According to r²SCAN+rVV10, ordered FeTe$_{0.75}$Se$_{0.25}$ in C2 has a volume of 24 Å³ per atom.
At the MACE-MPA-0 (machine-learned potential) level, ZnCo$_{4}$Fe$_{2}$Si in P4/mmm ((1+1) SL) shows a volume of 11 Å³ per atom.